Simulation summary

## P6322 CaTa4O11(10-12) on Fm-3m GeTe(110)
r2SCAN+rVV10 with HSE06 band edges results
Ev(CaTa₄O₁₁) - Ev(GeTe): -4.12 eV
Ec(CaTa₄O₁₁) - Ec(GeTe): 0.56 eV